DFT results

At the MACE-MPA-0 (machine-learned potential) level, YScSn (P4/nmm, No. 129) shows a unit cell volume of 161.0 Å³ and a number of atoms in the cell of 6.
According to GGA-PBEsol, Fe2N3 (P-3m1) has a unit-cell volume of 40.23 Å³ and a number of atoms in the cell of 5.
According to r²SCAN, LaGaTe2 (Cmcm, No. 63) has a cell volume V of 533.8 Å³, a number of atoms in the cell of 16 and a volume per atom of 33.36 Å³.
According to GGA-PBEsol, RuRhAl2 (Fm-3m, No. 225) has a unit cell volume (Z = 4) of 209.6 Å³.